DFT results

Within WC, B2 Mg1 (space group P6/mmm, hexagonal) (on the lattice of YB2) is found to have a DOS near E$_F$ (about ±0.2 eV) of 0.265 states/eV per atom and an average v$_F$ of 7.819 10⁵ m/s. Cu1 Ru1 Ti2 (space group P4/mmm, tetragonal) was studied in r2SCAN, where its DOS near E$_F$ (about ±0.2 eV) equals 0.908 states/eV per atom, its average v$_F$ equals 2.826 10⁵ m/s, its arithmetic mean of the Voigt and Reuss shear moduli equals 70.82 GPa, its Young's modulus E in the Hill approximation equals 187.8 GPa, its second-order elastic constant C$_{11}$ equals 291.2 GPa and its second-order elastic constant C$_{12}$ equals 139.5 GPa. Within PW91, cubic V$_3$Si is found to have a DOS near E$_F$ (about ±0.2 eV) of 1.536 states/eV per atom. TaMoN (space group P4/nmm) was studied in PBEsol, where its DOS near E$_F$ (about ±0.2 eV) equals 0.251 states/eV per atom.